formula, space group, system, functional, remark, result
Zn₄O₃S, I4̄2m, -, r2SCAN, signs depend on the cell's orientation, clamped-ion electro-optic coefficient r63 -2.51 pm/V; clamped-ion electro-optic coefficient r41 -2.44 pm/V
TiCr₂ZnO₆, R3, -, r2SCAN+U, -, Ti NQCC (absolute value) 21.2 MHz; highest pure quadrupole resonance frequency of titanium 4.55 MHz
ordered SnSe₀.₁₂₅S₀.₈₇₅, R3, -, HSE06, -, calculated VBM–CBM gap 1.52 eV
Al₂Ir₂Co₂MnZr, P4̄m2, -, r2SCAN, -, size of the spin moment per zirconium atom with spin-orbit interaction included 0.16 Bohr magnetons; size of the spin moment per manganese atom with spin-orbit interaction included 3.34 Bohr magnetons; size of the spin moment per cobalt atom with spin-orbit interaction included 1.25 Bohr magnetons; net spin magnetisation including spin-orbit coupling 5.06 μB per formula unit
Al₃InSTe₅, Cm, on the lattice of InSb3STe5, DD-r2SCANH, -, calculated lowest direct band-gap energy E_dir 1.916 eV
VNiO₄, C2/c, "(110) surface, 4.5 Å film", BLYP, -, vacuum work function 6.61 eV
C30H36Cl4Mn2N6, P-1, -, r2SCAN+rVV10, -, m_h* (8° from a) 18 mₑ
HgRb₂O₂, I4/mmm, "(110) surface, terminated by HgRb2O2 over HgRb2O2", r2SCAN, -, vertical relaxation of surface rubidium (negative towards the centre of the slab) 0.00 angstrom; vertical relaxation of surface mercury (negative towards the centre of the slab) -0.06 angstrom; vertical relaxation of surface oxygen (negative towards the centre of the slab) -0.08 angstrom
PtMgY, Pnma, -, r2SCAN, -, average volume per atom 21.2 Å^3/atom
Ag₅Pd₆Mg, C2/m, "neutral Pd monovacancy (V_{Pd}) (next to 7 Ag, 1 Mg and 4 Pd), 36-atom cell, from the pure elements", PBEsol, -, formation enthalpy 1.27 eV
Cu2MgSiSe4, Pmn21, Al on Mg's site, HSE06, -, E(+/0) - E_VBM 1.92 eV; E_CBM - E(+/0) 0.26 eV; E(0/-) - E_VBM 2.12 eV; E_CBM - E(0/-) 0.06 eV
AgY₂Se, Cmcm, -, r2SCAN, -, density 6.17 g/cm³; energy above the lowest-energy combination of other phases -8 meV atom⁻¹; atomization energy per atom 4.60 eV per atom; density of states at the Fermi level 0.50 per eV per atom
In5N2P2Sb, I-4m2, -, r2SCAN, -, average volume per atom 22.8 Å^3/atom
C₁₁H₁₆N₂O₅S, P1̄, -, r2SCAN+rVV10, -, heat of formation -0.28 eV per atom
In2Ga3Al3As8, P3m1, -, r2SCAN, -, effective mass of electrons 0.07 mₑ
CoGa3, P42/mnm, at 300 K, r2SCAN, -, third-order force as a percentage of the second-order force for classical thermal displacements 18; four-phonon scattering as a percentage of all scattering of heat-carrying phonons 16; coherences' conductivity κ_C as a percentage of total lattice thermal conductivity 18